[r2SCAN+rVV10, for the best-conducting or the mean polarisation] RbB₄N₄ (No. 187): photon energy at which transitions between bands give an ε2 of 1 for the best-conducting or the mean polarisation = 5.26 eV, energy of the lowest plasmon for the best-conducting or the mean polarisation = 1.73 eV